Q: What does r2SCAN and HSE06 give for half-Heusler GdPtSb (remark: signs depend on the cell's orientation)?
A: The piezoelectric coefficient d14 is 6.5 pC/N.

Task: estimate the r²SCAN result for Ba2IrO6 (P63mc).
Answer: vibrational contribution to the free energy at 50 K 55 meV per atom, vibrational contribution to the free energy at 100 K 51 meV per atom, vibrational contribution to the free energy at 200 K 36 meV per atom, vibrational contribution to the free energy at 298 K 13 meV per atom, vibrational contribution to the free energy at 600 K -97 meV per atom and vibrational contribution to the free energy at 1000 K -299 meV per atom

Task: estimate the r²SCAN result for ZrPdZn (P63/mmc).
Answer: reflectance at a wavelength of 450 nm 59 %, reflectance at a wavelength of 550 nm 59 %, reflectance at a wavelength of 633 nm 56 % and reflectance at a wavelength of 650 nm 56 %

Task: estimate the r²SCAN result for 2H delafossite cuprous aluminate.
Answer: volumetric mass density 5.14 g/cm3, formation energy with respect to competing phases -27 meV per atom and E_coh per atom 5.58 eV atom⁻¹
Experimentally, CuAlO2 (rhombohedral, R-3m) has a density of 5.104 g/cm³ (X-ray).

Task: estimate the r²SCAN result for Ca6Ge2O (P21/c).
Answer: distance to the convex hull 65 meV per atom, E_coh per atom 3.71 eV atom⁻¹ and volumetric mass density 2.96 g/cm3

Q: What does r2SCAN+rVV10 give for TlTaS2 (P63/mmc)?
A: The closest Ta–S contact distance is 2.48 angstrom and the closest Tl–S contact distance is 3.28 angstrom.

Q: What does r2SCAN+rVV10 give for C24H16N2 (P-1)?
A: The distance to the convex hull is 227 meV per atom, the E_coh per atom is 5.44 eV atom⁻¹ and the volumetric mass density is 1.36 g/cm3.

Q: What does r²SCAN give for LaRuIn (Pnma)?
A: The N(EF) is 0.49 per eV per atom.